Computed values

C16H11AgF2N3O2P (space group P-1, no. 2)
functional: r²SCAN+rVV10
hull distance: 346 meV per atom
cohesive energy of the solid: 5.15 eV/atom
ρ: 1.90 g/cm3

potassium lanthanum plutonium chloride KLaPuCl6 (space group P-31c, no. 163)
functional: r²SCAN+U
hull distance: 51 meV per atom
ρ: 3.40 g/cm3

Na3VP3O9N (space group P213)
functional: r²SCAN+U
hull distance: 0.0 meV per atom
ρ: 2.94 g/cm3

Ba2Ni3F10 (space group C2/m)
functional: r²SCAN+U
hull distance: 0.0 meV per atom
ρ: 5.31 g/cm3

BaCo2Si2O7 (space group C2/c, no. 15)
functional: r²SCAN+U
hull distance: 0.0 meV per atom
ρ: 4.41 g/cm3

NaCo(SO4)F·2H2O (space group P21/m)
functional: r²SCAN+U
hull distance: 0.0 meV per atom
ρ: 2.84 g/cm3

Se2S (space group P1, no. 1)
functional: r²SCAN+rVV10
hull distance: 56 meV per atom
cohesive energy of the solid: 2.77 eV/atom
ρ: 3.69 g/cm3

NaNpO2(AsO4) (space group P-1)
functional: r²SCAN+U
hull distance: 0.0 meV per atom
ρ: 5.05 g/cm3

TlCaO2Cl (space group P21/m, no. 11)
functional: r²SCAN
hull distance: 55 meV per atom
cohesive energy of the solid: 4.05 eV/atom
ρ: 4.88 g/cm3
formation energy with SOC: -1.803 eV/atom

BaCdSbH (space group P4/nmm, no. 129)
functional: r²SCAN+rVV10
hull distance: 45 meV per atom
cohesive energy of the solid: 2.90 eV/atom
ρ: 6.19 g/cm3
formation energy with SOC: -0.728 eV/atom

lanthanum zinc molybdenum oxide La2ZnMoO6 (space group P-1, no. 2)
functional: r²SCAN+U
hull distance: 27 meV per atom
ρ: 6.92 g/cm3

C2H6KO6P (space group P21/c)
functional: r²SCAN+rVV10
hull distance: 98 meV per atom
cohesive energy of the solid: 4.49 eV/atom
ρ: 1.99 g/cm3

SmYO2S (space group P3m1, no. 156)
functional: r²SCAN
remark: 4f levels left out
hull distance: 6 meV per atom
ρ: 5.89 g/cm3

fcc krypton (space group Fm-3m, no. 225)
functional: r²SCAN+rVV10
hull distance: 0.0 meV per atom
cohesive energy of the solid: 0.14 eV/atom
ρ: 3.21 g/cm3
lab value: cohesive energy = 11.1 kJ/mol, or 0.115 eV per atom (solid, atomization enthalpy at 0 K), density = 3 g/cm³ (fcc, 85 K, X-ray)

KLaPaS4 (space group Imma)
functional: r²SCAN+rVV10
hull distance: 123 meV per atom
cohesive energy of the solid: 5.48 eV/atom
ρ: 4.02 g/cm3
formation energy with SOC: -2.000 eV/atom

Fr2NaAlH6 (space group Fm-3m)
functional: r²SCAN
hull distance: 9 meV per atom
ρ: 4.97 g/cm3
formation energy with SOC: -0.280 eV/atom

α-bismuth monoiodide
functional: r²SCAN+rVV10
hull distance: 13 meV per atom
cohesive energy of the solid: 2.33 eV/atom
ρ: 6.93 g/cm3
formation energy with SOC: -0.292 eV/atom

K4HfSb2F14 (space group P-1, no. 2)
functional: r²SCAN
hull distance: 0.0 meV per atom
cohesive energy of the solid: 4.45 eV/atom
ρ: 4.09 g/cm3
formation energy with SOC: -3.153 eV/atom

Na2OsCl6 (space group R-3)
functional: r²SCAN+rVV10
hull distance: 18 meV per atom
cohesive energy of the solid: 3.41 eV/atom
ρ: 3.53 g/cm3
formation energy with SOC: -1.337 eV/atom
lab value: Na2OsCl6 (phase not stated): formation enthalpy = -1237.6 kJ/mol

C9H12O4 (space group P1, no. 1)
functional: r²SCAN+rVV10
hull distance: 186 meV per atom
cohesive energy of the solid: 4.73 eV/atom
ρ: 1.46 g/cm3

C17H17ClO4 (space group P-1)
functional: r²SCAN+rVV10
hull distance: 198 meV per atom
cohesive energy of the solid: 4.95 eV/atom
ρ: 1.48 g/cm3

Ba2AlO3F (space group P4/nmm, no. 129)
functional: r²SCAN
hull distance: 88 meV per atom
cohesive energy of the solid: 5.75 eV/atom
ρ: 5.79 g/cm3

GeP2Se6 (space group R3, no. 146)
functional: r²SCAN+rVV10
hull distance: 5 meV per atom
cohesive energy of the solid: 3.17 eV/atom
ρ: 4.53 g/cm3

magnesium hexafluoroantimonate (space group C2, no. 5)
functional: r²SCAN+rVV10
hull distance: 9 meV per atom
cohesive energy of the solid: 3.99 eV/atom
ρ: 4.36 g/cm3
formation energy with SOC: -2.776 eV/atom

GeAs2O7 (space group P-1)
functional: r²SCAN
hull distance: 0.0 meV per atom
cohesive energy of the solid: 4.36 eV/atom
ρ: 4.27 g/cm3

CaBiAlO4 (space group Cmcm)
functional: r²SCAN
hull distance: 104 meV per atom
cohesive energy of the solid: 5.26 eV/atom
ρ: 5.69 g/cm3
formation energy with SOC: -2.432 eV/atom

Zn2PCl (space group I-42d, no. 122)
functional: r²SCAN
hull distance: 19 meV per atom
cohesive energy of the solid: 2.58 eV/atom
ρ: 3.74 g/cm3

BFO (space group C2/m, no. 12)
functional: r²SCAN+U
hull distance: 15 meV per atom
ρ: 8.42 g/cm3
formation energy with SOC: -1.431 eV/atom
lab value: BiFeO3 (R3c): density = 8.31 g/cm³ (polycrystal, pycnometer)

BaVO(H2PO4)(PO4)·H2O (space group P21/c, no. 14)
functional: r²SCAN+U
hull distance: 0.0 meV per atom
ρ: 3.54 g/cm3

calcium tungsten oxide (space group Cmc21, no. 36)
functional: r²SCAN
hull distance: 102 meV per atom
cohesive energy of the solid: 6.34 eV/atom
ρ: 6.20 g/cm3
formation energy with SOC: -2.765 eV/atom
lab value: CaWO4 (I41/a): formation enthalpy = -392.5 kcal/mol, or -2.837 eV/atom (298 K); CaWO4 (scheelite, I41/a): density = 6.1 g/cm³ (specific gravity)

Sr2SI2 (space group R-3m)
functional: r²SCAN+rVV10
hull distance: 42 meV per atom
cohesive energy of the solid: 4.09 eV/atom
ρ: 4.17 g/cm3
formation energy with SOC: -2.109 eV/atom

Rb3Nb3O6(BO3)2 (space group P31m)
functional: r²SCAN
hull distance: 0.0 meV per atom
cohesive energy of the solid: 6.13 eV/atom
ρ: 4.56 g/cm3